Within DFT (r2SCAN), Nb4GeC2P (P-6m2) is found to have a hull distance of 6 meV atom⁻¹, a cohesive energy (E_coh) of 6.77 eV atom⁻¹, an electronic density of states at the Fermi level N(EF) of 0.35 per eV per atom, a γ_bare of 6.64 mJ/(mol K²) and a theoretical density of 7.40 g cm⁻³.
Within r2SCAN+rVV10, Ba4Pd2Bi5 (P2/m) is found to have a hull distance of 87 meV atom⁻¹, a cohesive energy (E_coh) of 3.61 eV atom⁻¹, an electronic density of states at the Fermi level N(EF) of 0.42 per eV per atom, a γ_bare of 10.8 mJ/(mol K²), a theoretical density of 7.92 g cm⁻³ and an energy of formation including the spin-orbit interaction of -0.837 eV atom⁻¹.